Simulation summary

Compound  Symmetry  Case  Theory  Result
tulameenite (FePt2Cu)  -  -  r2SCAN with spin–orbit coupling  magnetocrystalline anisotropy K -4.04 MJ/m³; MAE -1.4 meV per magnetic atom
rhombohedral Ba2 I1 P1  R-3m, rhombohedral  -  r2SCAN  shear modulus μ 16 GPa; elastic modulus (E) 39 GPa
monolayer Cu2WS4 stacked on monolayer GaGeTe  -  -  r2SCAN+rVV10  interlayer binding energy per unit area 12.64 meV/Å^2; interlayer spacing 3.452 Å; interface dipole (ID) 0.108 eV
3R-molybdenum sulfide selenide  R3m, rhombohedral  -  HSE06 with spin–orbit coupling  Seebeck coefficient α at 900 K without doping -67 uV/K
orthorhombic Al5 Hf2 Zn1  Pbam, orthorhombic  -  r2SCAN  electric field gradient Vzz at Zn 3.71 ×10²¹ V/m²; asymmetry parameter of the electric field gradient at Zn 0.03; size of the Zn NMR quadrupolar coupling CQ 10.9 MHz; highest ν_NQR(Zn) 3.28 MHz
hexagonal CuF3 (copper(III) fluoride)  P6_322, hexagonal  -1% biaxial strain in the (10-10) plane  r2SCAN  lowest optical-branch frequency at the BZ center (negative for an imaginary mode) 169.0 1/cm
orthorhombic Nb2 P4 W1 Zr1  Pmm2, orthorhombic  -  OFR2  formation energy from the elements -0.94 eV atom⁻¹
tetragonal Ag1 Nb1 Pd14  P4/mmm, tetragonal  zinc at the palladium position (ZnPd) (site 1 of 5), 1 in 28  HSE06  DOS near EF (about ±0.4 eV) 0.599 states/eV per atom
tetragonal Hf1 Sc3 Zn2  P4/mmm, tetragonal  -  r2SCAN  number of electrons in occupied 3d states per Sc atom 2.0; centroid of the occupied Sc 3d PDOS (EF = 0) -1.34 eV; number of electrons in occupied 5d states per Hf atom 3.2; centroid of the occupied Hf 5d PDOS (EF = 0) -1.05 eV; number of electrons in occupied 3d states per Zn atom 9.9; centroid of the occupied Zn 3d PDOS (EF = 0) -7.21 eV
rhombohedral Ce1 Na1 S2  R-3m, rhombohedral  -  HSE06  highest spin magnetic moment among all atomic sites 0.983 Bohr magnetons
hexagonal Ni2Ge (dinickel germanide)  P6_3/mmc, hexagonal  +1% biaxial strain in the (11-20) plane, other dimensions held  r2SCAN  DOS near EF (about ±0.2 eV) 0.601 states/eV per atom; energy relative to the unstrained structure 2.974 meV/atom; mean in-plane stress σ∥ (positive = tensile) 3.894 GPa
orthorhombic Ag1 Ba1 Se2 Te1 Y1  Cmcm, orthorhombic  holes  HSE06 with spin–orbit coupling  Seebeck coefficient at room temperature and a carrier concentration of 1e+18 cm⁻³ 423 uV/K; Seebeck coefficient at room temperature and a carrier concentration of 1e+19 cm⁻³ 233 uV/K; Seebeck coefficient at room temperature and a carrier concentration of 1e+20 cm⁻³ 92 uV/K